{"formula": "CuAsSe", "sg": "Pbcn", "xc": "DFT-r2SCAN", "⟨q_Bader⟩(Cu) [e]": 0.38, "⟨q_Bader⟩(As) [e]": 0.14, "⟨q_Bader⟩(Se) [e]": -0.52}
{"formula": "Np₂RbCs₃Te₆", "sg": "C2/m", "xc": "r2SCAN+rVV10", "⟨q_Bader⟩(Cs) [e]": 0.76, "⟨q_Bader⟩(Rb) [e]": 0.76, "⟨q_Bader⟩(Np) [e]": 1.73, "⟨q_Bader⟩(Te) [e]": -1.08}
{"formula": "NpLa₂K₃S₆", "sg": "C2/m", "xc": "r2SCAN+rVV10", "⟨q_Bader⟩(K) [e]": 0.81, "⟨q_Bader⟩(La) [e]": 1.91, "⟨q_Bader⟩(Np) [e]": 1.90, "⟨q_Bader⟩(S) [e]": -1.36}
{"formula": "Re₃Na₂S₆", "sg": "C2/c", "xc": "DFT-r2SCAN", "⟨q_Bader⟩(Na) [e]": 0.88, "⟨q_Bader⟩(Re) [e]": 0.99, "⟨q_Bader⟩(S) [e]": -0.79}
{"formula": "Co₂Mg₂Y₇", "sg": "Imm2", "xc": "DFT-r2SCAN", "⟨q_Bader⟩(Y) [e]": 1.01, "⟨q_Bader⟩(Mg) [e]": -0.97, "⟨q_Bader⟩(Co) [e]": -2.58}
{"formula": "WScN₃", "sg": "R3c", "xc": "DFT-r2SCAN", "⟨q_Bader⟩(Sc) [e]": 2.00, "⟨q_Bader⟩(W) [e]": 2.62, "⟨q_Bader⟩(N) [e]": -1.54}
{"formula": "La4Sn2As", "sg": "I-42d", "xc": "DFT-r2SCAN", "⟨q_Bader⟩(La) [e]": 1.36, "⟨q_Bader⟩(Sn) [e]": -1.83, "⟨q_Bader⟩(As) [e]": -1.78}
{"formula": "Bi₂Au₉Ca", "sg": "R3̄m", "xc": "DFT-r2SCAN", "⟨q_Bader⟩(Ca) [e]": 1.54, "⟨q_Bader⟩(Au) [e]": -0.28, "⟨q_Bader⟩(Bi) [e]": 0.49}
{"formula": "Ni₃Sr₃Si₇", "sg": "Amm2", "xc": "DFT-r2SCAN", "⟨q_Bader⟩(Sr) [e]": 1.33, "⟨q_Bader⟩(Ni) [e]": -0.70, "⟨q_Bader⟩(Si) [e]": -0.27}
{"formula": "SbSe", "sg": "P3̄m1", "xc": "r2SCAN+rVV10", "⟨q_Bader⟩(Sb) [e]": 0.67, "⟨q_Bader⟩(Se) [e]": -0.67}
{"formula": "Ni3Te4", "sg": "Fd-3m", "xc": "DFT-r2SCAN", "⟨q_Bader⟩(Ni) [e]": 0.08, "⟨q_Bader⟩(Te) [e]": -0.06}
{"formula": "Zn₅Ca₂Si₃", "sg": "P4mm", "xc": "DFT-r2SCAN", "⟨q_Bader⟩(Ca) [e]": 1.40, "⟨q_Bader⟩(Zn) [e]": -0.07, "⟨q_Bader⟩(Si) [e]": -0.81}
{"formula": "AlGa₈", "sg": "P1̄", "xc": "DFT-r2SCAN", "⟨q_Bader⟩(Ga) [e]": -0.07, "⟨q_Bader⟩(Al) [e]": 0.56}
{"formula": "Ga₂Co₃Mn", "sg": "Cmmm", "xc": "DFT-r2SCAN", "⟨q_Bader⟩(Mn) [e]": 0.55, "⟨q_Bader⟩(Co) [e]": -0.34, "⟨q_Bader⟩(Ga) [e]": 0.24}
{"formula": "Pd₂BiLiO₄", "sg": "P4/nmm", "xc": "DFT-r2SCAN", "⟨q_Bader⟩(Li) [e]": 0.89, "⟨q_Bader⟩(Bi) [e]": 1.71, "⟨q_Bader⟩(Pd) [e]": 0.84, "⟨q_Bader⟩(O) [e]": -1.07}
{"formula": "Pt₃Ni₂O₈", "sg": "C2/m", "xc": "r2SCAN+U", "⟨q_Bader⟩(Ni) [e]": 1.35, "⟨q_Bader⟩(Pt) [e]": 1.60, "⟨q_Bader⟩(O) [e]": -0.94}
{"formula": "Ga₅Pd₁₃", "sg": "C2/m", "xc": "DFT-r2SCAN", "⟨q_Bader⟩(Pd) [e]": -0.26, "⟨q_Bader⟩(Ga) [e]": 0.68}
{"formula": "Ga₄Ba₃Ge₄", "sg": "C2/m", "xc": "DFT-r2SCAN", "⟨q_Bader⟩(Ba) [e]": 1.21, "⟨q_Bader⟩(Ga) [e]": -0.15, "⟨q_Bader⟩(Ge) [e]": -0.76}
{"formula": "MoTlCl₆", "sg": "R3̄m", "xc": "r2SCAN+U+rVV10", "⟨q_Bader⟩(Tl) [e]": 0.82, "⟨q_Bader⟩(Mo) [e]": 2.17, "⟨q_Bader⟩(Cl) [e]": -0.50}
{"formula": "Ir₂Mg₄GeSi", "sg": "P6̄m2", "xc": "DFT-r2SCAN", "⟨q_Bader⟩(Mg) [e]": 1.56, "⟨q_Bader⟩(Ir) [e]": -3.10, "⟨q_Bader⟩(Ge) [e]": -0.21, "⟨q_Bader⟩(Si) [e]": 0.17}
{"formula": "SrMg2Ga2", "sg": "I4/mmm", "xc": "DFT-r2SCAN", "⟨q_Bader⟩(Sr) [e]": 1.35, "⟨q_Bader⟩(Mg) [e]": 1.35, "⟨q_Bader⟩(Ga) [e]": -2.03}
{"formula": "ZrTlRbTe₃", "sg": "P2₁/m", "xc": "r2SCAN+rVV10", "⟨q_Bader⟩(Rb) [e]": 0.78, "⟨q_Bader⟩(Tl) [e]": 0.45, "⟨q_Bader⟩(Zr) [e]": 1.82, "⟨q_Bader⟩(Te) [e]": -1.02}
{"formula": "AlRb₂H₅", "sg": "P4/mmm", "xc": "DFT-r2SCAN", "⟨q_Bader⟩(Rb) [e]": 0.81, "⟨q_Bader⟩(Al) [e]": 2.32, "⟨q_Bader⟩(H) [e]": -0.79}
{"formula": "FeMnTaHf", "sg": "P4mm", "xc": "DFT-r2SCAN", "⟨q_Bader⟩(Hf) [e]": 1.24, "⟨q_Bader⟩(Ta) [e]": 0.77, "⟨q_Bader⟩(Mn) [e]": -0.92, "⟨q_Bader⟩(Fe) [e]": -1.08}